DFT results

Task: estimate the r²SCAN result for the XPS F 1s signal of KSrPuF6 (P-31c) (reference: LiF, in space group 225).
Answer: binding energy shift 4.21 eV, initial state part of the shift 5.05 eV and screening part of the shift -0.85 eV

Task: estimate the r²SCAN result for the F 1s core level of Rb2ZrF6 (P-3m1) (reference: LiF, in space group 225).
Answer: binding energy shift -0.72 eV, initial state part of the shift 0.05 eV and screening part of the shift -0.77 eV